First-principles data

1. silicon diarsenide, atomically thin sheet: r2SCAN electron affinity 3.83 eV
2. Cu₂SnTe₂ in C2/c: r2SCAN+rVV10 electron mass (at 12° from the normal to the bc plane) 0.092 m_e, electron mass (at 12° from c) 0.61 m_e, electron mass (along b) 0.63 m_e
3. B₇NAs₆ in I4̄m2: GFN1-xTB (tight binding) volume 12.0 Å³ per atom
4. MnGa₄ in Im3̄m, dilute limit of Ba doping: r2SCAN (remark: it replaces Mn; with a chemical potential of -0.7 eV for the replaced atom) heat of solution from its element 1.55 eV
5. La₂InGa₃Al₄ in Amm2, -0.8% strain applied along the [001] axis: SevenNet-l3i5 (machine-learned potential) (remark: without LO-TO splitting) top optical phonon 273 cm⁻¹
6. La₂Bi₉SnO₂Se₇ in Cm: r2SCAN density 7.54 g/cm³, energy above competing phases 141 meV/atom, cohesive energy 3.50 eV/atom, states at Fermi level 0.16 per eV per atom
7. SrNbSi₂O₇ in C2: r2SCAN mean Bader charge (Sr) 1.66 e, mean Bader charge (Nb) 2.58 e, mean Bader charge (Si) 3.32 e, mean Bader charge (O) -1.55 e
8. Ca3In2Si3O12 in Ia-3d, In vacancy: r2SCAN with HSE06 band edges unpaired electrons (charge -2) 1, unpaired electrons (charge -3) 0.00